Calculated properties

r2SCAN run on lithium dysprosium thulium selenide Li₂DyTmSe₄ [P2/m] finished: hole mass (normal to the bc plane) = 0.37 m_e, hole mass (along b) = 1.8 m_e, hole mass (along c) = 1.8 m_e